DFT results

Ga6AsSb5 [Pmm2] | PET-OMat-S (machine-learned potential) | unit-cell volume 347.0 Å³ | number of formula units Z 1
CdHg5S4Te2 [P3m1] | Stillinger-Weber (force field) | unit-cell volume 330.5 Å³ | number of formula units Z 1 | volume per atom 27.54 Å³